Simulation summary

compound, space group, method, result
CoMnS3, P21/m, r²SCAN, net magnetic moment μ 0.8 μB per atom
orthorhombic CsRb₂InSb₂, "Ibam, No. 72", r2SCAN+rVV10, average Bader charge of Cs 0.67 e; average Bader charge of Rb 0.74 e; average Bader charge of In 0.38 e; average Bader charge of Sb -1.27 e